First-principles data

LuOPZn (R-3m)
functional: HSE06 hybrid DFT
computed Eg: 1.78 eV

LaOSbZn (P4/nmm)
functional: HSE06 hybrid DFT
computed Eg: 0.61 eV

Rb4K2SbAs (P-6m2)
functional: HSE06 hybrid DFT
computed Eg: 0.65 eV

L12-ordered NiPt3
functional: HSE06 hybrid DFT
computed Eg: 0.00 eV